Simulation summary

formula & symmetry & method & site moments without 4f moments (Sm) [μB] \\
\hline
Sm2Co17H3 & R-3m & r²SCAN & -0.14 \\